First-principles data

r2SCAN with HSE06 band edges predicts that Be on Cu's site in Cu2BeSiSe4 (I-42m) (in the growth that favours it most) (remark: further charges may be stable) has a formation energy with Fermi level at valence band top (charge +1) of 0.09 eV.

r2SCAN with HSE06 band edges predicts that a native H interstitial (H_i) in collinsite (Ca2Mg(PO4)2·2H2O) (in the growth that favours it most) has a formation energy with Fermi level at valence band top (charge +1) of -1.97 eV.

r2SCAN with HSE06 band edges gives a Ca-site vacancy (V_Ca) in Ca3AlN3 (P21/c) (site 4e at 0.35 0.72 0.8, in the growth that favours it most) a formation energy with Fermi level at valence band top (charge +1) of 3.11 eV, a formation energy with Fermi level at valence band top (charge -1) of 4.05 eV and a formation energy with Fermi level at valence band top (charge -2) of 4.89 eV.

r2SCAN with HSE06 band edges gives a Si-site vacancy (V_Si) in stillwellite-type LaSiBO5 (P31) (in the growth that favours it most) a formation energy with Fermi level at valence band top (charge +2) of 2.38 eV, a formation energy with Fermi level at valence band top (charge +1) of 3.63 eV, a formation energy with Fermi level at valence band top (charge 0) of 4.87 eV, a formation energy with Fermi level at valence band top (charge -1) of 7.15 eV, a formation energy with Fermi level at valence band top (charge -3) of 13.05 eV and a formation energy with Fermi level at valence band top (charge -4) of 16.00 eV.

r2SCAN with HSE06 band edges gives interstitial H in Mg6CdZnO8 (P4/mmm) (in the growth that favours it most) a formation energy with Fermi level at valence band top (charge +1) of 0.62 eV and a formation energy with Fermi level at valence band top (charge -1) of 5.91 eV.

r2SCAN with HSE06 band edges predicts that P on Si's site in MgSiO3 (Pbca) (site 8c at 0.05 0.73 0.66, in the growth that favours it most) has a formation energy with Fermi level at valence band top (charge +1) of -3.16 eV, a formation energy with Fermi level at valence band top (charge 0) of 1.98 eV and a formation energy with Fermi level at valence band top (charge -1) of 7.77 eV.

r2SCAN with HSE06 band edges gives a Cu-site vacancy (V_Cu) in Y3Cu3Sb4 (I-43d) (in the growth that favours it most) a formation energy with Fermi level at valence band top (charge 0) of 0.64 eV and a formation energy with Fermi level at valence band top (charge -1) of 0.65 eV.

r2SCAN+rVV10 with HSE06 band edges predicts that N on Se's site in Ba2P2Se6 (P21/c) (site 4e at 0.15 0.2 0.96, in the growth that favours it most) has a formation energy with Fermi level at valence band top (charge +1) of 2.24 eV, a formation energy with Fermi level at valence band top (charge 0) of 2.48 eV and a formation energy with Fermi level at valence band top (charge -1) of 3.38 eV.

r2SCAN with HSE06 band edges predicts that a Ga-on-Sc antisite defect (Ga_Sc) in Cu2ScGaO4 (P-3m1) (in the growth that favours it most) has a formation energy with Fermi level at valence band top (charge +1) of -0.24 eV and a formation energy with Fermi level at valence band top (charge 0) of -0.10 eV.

r2SCAN with HSE06 band edges gives O vacancy in scheelite-type LuVO4 (I41/a) (in the growth that favours it most) a formation energy with Fermi level at valence band top (charge +2) of -4.45 eV.

r2SCAN+rVV10 with HSE06 band edges gives a Se-on-Bi antisite defect (Se_Bi) in BiSb3Se6 (P21/m) (in the growth that favours it most) (remark: further charges may be stable) a formation energy with Fermi level at valence band top (charge +1) of 0.81 eV and a formation energy with Fermi level at valence band top (charge -1) of 0.86 eV.

r2SCAN with HSE06 band edges predicts that interstitial H (H_i) in La2Ti2SiO9 (C2/m) (in the growth that favours it most) (remark: further charges may be stable) has a formation energy with Fermi level at valence band top (charge +1) of -2.30 eV.

r2SCAN with HSE06 band edges predicts that a Sc-on-Ca antisite defect (Sc_Ca) in double perovskite Ca2ScSbO6 (in the growth that favours it most) (remark: further charges may be stable) has a formation energy with Fermi level at valence band top (charge +1) of -2.46 eV and a formation energy with Fermi level at valence band top (charge -1) of 7.05 eV.

r2SCAN with HSE06 band edges predicts that a P-site vacancy (V_P) in RuSi4P4 (P1) (site 1a at 0.16 0.02 0.32, in the growth that favours it most) has a formation energy with Fermi level at valence band top (charge +1) of 1.67 eV, a formation energy with Fermi level at valence band top (charge 0) of 2.76 eV, a formation energy with Fermi level at valence band top (charge -1) of 4.04 eV, a formation energy with Fermi level at valence band top (charge -2) of 5.90 eV and a formation energy with Fermi level at valence band top (charge -3) of 7.80 eV.

r2SCAN+rVV10 with HSE06 band edges gives N on S's site in Janus SnSeS (P3m1) (in the growth that favours it most) a formation energy with Fermi level at valence band top (charge 0) of 3.42 eV and a formation energy with Fermi level at valence band top (charge -1) of 4.33 eV.

r2SCAN with HSE06 band edges predicts that a native O interstitial (O_i) in chekhovichite (Bi2Te2O5(TeO3)2) (in the growth that favours it most) (remark: further charges may be stable) has a formation energy with Fermi level at valence band top (charge 0) of 1.60 eV, a formation energy with Fermi level at valence band top (charge -1) of 3.67 eV and a formation energy with Fermi level at valence band top (charge -2) of 5.03 eV.